| Formula | Space group | Method | Remark | Result |
|---|---|---|---|---|
| TiMoNi | Fmmm | DFT (PBEsol) | - | conventional cell volume 333.9 Å³; number of atoms in the cell 24; volume per atom 13.91 Å³ |
| TaS | R-3m | DFT (PBEsol) | - | cell volume V (hexagonal axes) 91.04 Å³; number of atoms in the cell 6 |
| PrCuCd | P-62m | r2SCAN meta-GGA | - | unit cell volume 203.2 Å³; number of atoms in the cell 9 |
| C₆H₄N₆Se₂ | P-1 | r²SCAN+D4 | - | unit cell volume 203.4 Å³; number of atoms in the cell 18 |
| GaSnSe₃ | P-31m | rVV10 | - | cell volume (10 atoms) 270.7 Å³ |
| Nb6AlSn | Pm-3 | PET-MAD-S 1.6 (machine-learned potential) | - | unit-cell volume (8 atoms) 145.5 Å³ |
| TiRh | P4/mmm | MACE-MPA-0 (machine-learned potential) | - | cell volume V (Z = 1) 29.84 Å³; volume per atom 14.92 Å³ |
| zinc-blende InP | F-43m | Vashishta (force field) | - | unit cell volume (Z = 4) 202.1 Å³ |
| NaSmTe₂ | Fd-3m | DFT (PBE) | - | unit-cell volume 2114 Å³; number of formula units Z 16 |
| PON | Pca2₁ | r2SCAN meta-GGA | - | cell volume V 147.4 Å³; number of formula units Z 4; volume per atom 12.28 Å³ |
| Ti₂Pt₂PbSi | R3m | vdW-DF-cx | - | unit cell volume (hexagonal axes) 338.9 Å³; number of atoms in the cell 18; volume per atom 18.83 Å³ |
| GaBNAs | P3m1 | DFT (PBEsol) | - | unit-cell volume (4 atoms) 50.69 Å³ |
| V(AsO₄)F | P2₁2₁2₁ | r²SCAN+U+rVV10 | - | cell volume V 374.1 Å³; number of atoms in the cell 28 |
| GaAlN2 | Cm | DFT (PBEsol) | - | volume of the unit cell 174.7 Å³; number of formula units Z 4 |
| Hf3Ir2CuInSb2 | Imm2 | r2SCAN meta-GGA | - | unit cell volume 369.9 Å³; number of formula units Z 2 |
| rock-salt KH | - | HSE06+D3 | - | unit cell volume (Z = 4) 167.3 Å³ |
| Pt2Si | Pnma | DFT (PBEsol) | - | volume of the conventional unit cell 173.5 Å³; number of formula units Z 4 |
| CsClF4 | I4/mcm | HSE06 hybrid DFT | - | cell volume V 535.2 Å³; number of atoms in the cell 24; volume per atom 22.30 Å³ |
| NaLi₂AgI₄ | Aem2 | PET-MAD-S 1.6 (machine-learned potential) | - | cell volume 1144 Å³; number of formula units Z 4 |
| NaSnBr₃ | Cmc2₁ | r²SCAN+rVV10 | - | conventional cell volume 631.6 Å³; number of atoms in the cell 20 |
| PdIn₃ | P6₃/mmc | SevenNet-0 (machine-learned potential) | doubtful: it relaxed to a cell whose proportions differ from the given one's by over 8% | volume of the conventional unit cell (Z = 2) 203.9 Å³ |
| Ag₂In | Cm | DFT-LDA | - | unit cell volume (Z = 4) 215.1 Å³ |
| La₂AlVO₆ | P2₁/c | r²SCAN+U | - | unit-cell volume (Z = 2) 230.4 Å³ |
| Mg2Cl3Br | P3m1 | PET-MAD-S 1.6+D3(BJ) (machine-learned potential) | - | cell volume 138.7 Å³; number of formula units Z 1 |
| Tm₂MgSe₄ | Fd-3m | HSEsol | - | cell volume V 1485 Å³; number of atoms in the cell 56 |
| RbTlNpBr₆ | P-31c | r²SCAN+U | - | volume of the conventional unit cell (18 atoms) 740.2 Å³ |
| Sc₄InN₅ | Immm | DFT-LDA | - | unit cell volume 224.2 Å³; number of formula units Z 2 |
| Bi₃AlTe₆ | R3m | r²SCAN+D3(BJ) | - | unit cell volume (hexagonal axes, Z = 3) 988.9 Å³; volume per atom 32.96 Å³ |
| AgCuIn₂TeS₃ | Cm | r2SCAN meta-GGA | - | cell volume V (Z = 2) 397.1 Å³ |
| Sc₅Hf₃C₈ | R-3m | HSE06 hybrid DFT | - | cell volume V (hexagonal axes, Z = 3) 606.1 Å³; volume per atom 12.63 Å³ |
| CsFeMo2O8 | P-3m1 | r²SCAN+U | - | volume of the unit cell 227.9 Å³; number of formula units Z 1 |
| LiFeTiO₄ | C2 | DFT (PBE) | - | unit-cell volume (Z = 2) 144.6 Å³; volume per atom 10.33 Å³ |